Q: What does DFT-PBEsol give for MgAg2SiTe3S (Cm)?
A: The volume of the conventional unit cell (Z = 2) is 444.1 Å³ and the volume per atom is 27.75 Å³.

Q: What does DFT-r2SCAN give for tetragonal Au$_2$BaSn$_2$ (P4/nmm)?
A: The volume of the conventional unit cell is 263.5 Å³ and the number of formula units Z is 2.

Task: estimate the DFT (LDA) result for tetragonal CuSn (P4/nmm).
Answer: volume of the conventional unit cell 71.32 Å³ and number of formula units Z 2

Task: estimate the PET-MAD-S 1.6 (machine-learned potential) result for Sn2CSi (P-4m2).
Answer: volume of the conventional unit cell (Z = 1) 84.71 Å³

Q: What does AM05 give for niggliite (PtSn)?
A: The volume of the conventional unit cell (4 atoms) is 79.81 Å³.

Task: estimate the DFT-r2SCAN result for monoclinic PtSi$_4$TiZr$_2$ (Pm).
Answer: volume of the conventional unit cell (Z = 1) 134.4 Å³ and volume per atom 16.80 Å³

Q: What does DFT-r2SCAN give for triclinic CuF$_6$Ge (P$\bar{1}$)?
A: The volume of the conventional unit cell is 93.52 Å³ and the number of atoms in the cell is 8.

Task: estimate the DFT-PBE result for InSb2S4Cl (C2/m).
Answer: volume of the conventional unit cell 832.3 Å³, number of atoms in the cell 32 and volume per atom 26.01 Å³

Q: What does PET-OMat-S (machine-learned potential) give for HfMoN2 (P-6m2)?
A: The volume of the conventional unit cell is 42.99 Å³ and the number of formula units Z is 1.

Q: What does DFT-r2SCAN give for tetragonal C$_5$Ru$_6$Th$_2$ (P4/mbm)?
A: The volume of the conventional unit cell is 346.3 Å³, the number of atoms in the cell is 26 and the volume per atom is 13.32 Å³.

Q: What does PET-MAD-S 1.6 (machine-learned potential) give for rhombohedral Ag$_8$In$_3$Sn (R3m)?
A: The volume of the conventional unit cell (hexagonal axes, 36 atoms) is 727.8 Å³ and the volume per atom is 20.22 Å³.

Task: estimate the DFT-PBEsol result for trigonal H$_6$LiMnTl$_2$ (P$\bar{3}$m1).
Answer: volume of the conventional unit cell (10 atoms) 116.7 Å³

Task: estimate the r2SCAN+rVV10 result for ReIrPt (Pnma).
Answer: volume of the conventional unit cell 174.7 Å³, number of formula units Z 4 and volume per atom 14.56 Å³

Q: What does PET-OMat-S (machine-learned potential) give for tetragonal Ge$_5$N$_8$Sn (I$\bar{4}$)?
A: The volume of the conventional unit cell is 344.2 Å³ and the number of atoms in the cell is 28.

Task: estimate the DFT-HSE06 result for monoclinic PbS$_2$Se$_2$Sn$_2$Zn (Cm).
Answer: volume of the conventional unit cell (Z = 2) 436.7 Å³

Q: What does r2SCAN+SOC give for ScTe (Fm-3m)?
A: The volume of the conventional unit cell is 204.0 Å³, the number of formula units Z is 4 and the volume per atom is 25.50 Å³.